With GFN1-xTB (tight binding), we obtain for rhombohedral ordered Si0.5Sn0.5 (R-3m, rhombohedral) a volume of the unit cell (hexagonal axes, 12 atoms) of 317.5 Å³.
Calculations on rhombohedral Ga5N4 (R-3m, rhombohedral) with HSE06+D3(BJ) yield a cell volume V (hexagonal axes, 27 atoms) of 270.9 Å³.